First-principles data

SrRh2P2 in I4/mmm / PBE / total magnetic moment per formula unit 0.00 μB
LiCuSe in P4/nmm / r2SCAN / total magnetic moment per formula unit 0.00 μB
Cu7Ag3 in P4/mmm / r2SCAN / total magnetic moment per formula unit 0.00 μB
tetragonal LiTaN$_2$ in I4$_1$/amd / r²SCAN+rVV10 / total magnetic moment per formula unit 0.00 μB
tetragonal Mn$_3$CoP$_3$ in P4/nmm / r²SCAN+rVV10 / total magnetic moment per formula unit 0.00 μB
cubic RhCo$_2$ in Fd$\bar{3}$m / HSE06 / total magnetic moment per formula unit 4.88 μB
monoclinic Sr$_8$InGa$_2$ in C2/m / r2SCAN / total magnetic moment per formula unit 0.98 μB
AuCl2 in P-1 / rev-vdW-DF2 / total magnetic moment per formula unit 0.00 μB
cubic BaSrZrNbO$_6$ in F$\bar{4}$3m / r2SCAN / total magnetic moment per formula unit 0.00 μB
orthorhombic CoB in Pnma / revTPSS / total magnetic moment per formula unit 0.00 μB
orthorhombic NaMg$_8$Hg$_{22}$RuSe$_{32}$ in Cmm2 / r²SCAN+rVV10 (remark: the magnetic order is undecided) / total magnetic moment per formula unit 0.99 μB
Sc2Ti3Ni9In5 in C2 / r2SCAN / total magnetic moment per formula unit 0.00 μB
NbCrTe5 in P21/m / PBEsol (remark: other calculations of this phase find no net moment) / total magnetic moment per formula unit 2.83 μB
orthorhombic Th$_2$AsTeCl$_3$ in Cmcm / r²SCAN+rVV10 / total magnetic moment per formula unit 0.00 μB
hexagonal AcCl$_3$ in P6$_3$/m / r²SCAN+rVV10 / total magnetic moment per formula unit 0.00 μB
tetragonal FeSe in I$\bar{4}$m2 / r²SCANh (remark: the magnetic order is undecided) / total magnetic moment per formula unit 0.00 μB
L21 Co$_2$FeSi / vdW-DF2 / total magnetic moment per formula unit 5.47 μB
CoRu3Ga in Cm / r2SCAN / total magnetic moment per formula unit 0.55 μB
bridgmanite (MgSiO3) in Pnma / r²SCAN0 / total magnetic moment per formula unit 0.00 μB
cubic Tl$_2$IBr in Fm$\bar{3}$m / rev-vdW-DF2 / total magnetic moment per formula unit 0.00 μB
HfWCu4 in F-43m / PBEsol+SOC / total magnetic moment per formula unit 0.00 μB
trigonal Ba$_3$YRh$_2$O$_9$ in P$\bar{3}$m1 / r2SCAN / total magnetic moment per formula unit 3.0 μB
tetragonal FeCo$_2$Ga in P4/mmm / MS-PBEl (remark: other calculations of this phase find no net moment) / total magnetic moment per formula unit 4.99 μB
monoclinic CrPt$_3$Se$_8$ in P2/m / rev-vdW-DF2 (remark: another spin order may be lower) / total magnetic moment per formula unit 2.64 μB
monoclinic Ti$_5$Ge in P2$_1$/m / r2SCAN / total magnetic moment per formula unit 0.00 μB
orthorhombic KGeBrCl$_2$ in Pna2$_1$ / r2SCAN / total magnetic moment per formula unit 0.00 μB
BiSbTe3 in R3m / rev-vdW-DF2 / total magnetic moment per formula unit 0.00 μB
orthorhombic YSc$_2$Ge in Cmcm / r2SCAN (remark: the magnetic order is undecided) / total magnetic moment per formula unit 0.78 μB
BaTeO2(SO4) in P-421m / r2SCAN / total magnetic moment per formula unit 0.00 μB
rhombohedral BaNi$_2$Hf$_2$O$_8$ in R$\bar{3}$ / r2SCAN / total magnetic moment per formula unit 0.01 μB
cubic Rh$_2$NbIn in Fm$\bar{3}$m / PBE / total magnetic moment per formula unit 0.00 μB
FePt2 in Immm / HLE17 / total magnetic moment per formula unit 3.83 μB